Calculated properties

Crystal & Space group & System & Method & Electronic specific heat coefficient [mJ/(mol K²)] \\
\hline
HfTi2Hg3 & P4/mmm & - & PBEsol+DMFT & 5.574 \\
RhIn2 & Fm-3m & - & PBEsol+DMFT & 3.663 \\
LaNi2GeN & Cmcm & (100)-oriented surface, 3.7 Å thin film & PBEsol+DMFT & 11.395 \\
Mo2SSeTe2 & P3m1 & - & PBEsol+DMFT & 1.818 \\
B2 CoAl & Pm-3m & - & PBEsol+DMFT & 2.096 \\
MoAu5 & P-62m & - & PBEsol+DMFT & 24.828 \\
Ti2BC & Amm2 & - & PBEsol+DMFT & 3.972 \\
SrCoSb & P63/mmc & - & PBEsol+DMFT & 106.83 \\
LaRu2GeP & I4mm & +2% biaxial strain in the (001) plane & PBEsol+DMFT & 4.675 \\
Mn2SnSi & Cmmm & - & PBEsol+DMFT & 26.636 \\
ScNiGa2 & Cmcm & - & PBEsol+DMFT & 3.432 \\
Ti6Pb2O & P-3m1 & - & PBEsol+DMFT & 31.698 \\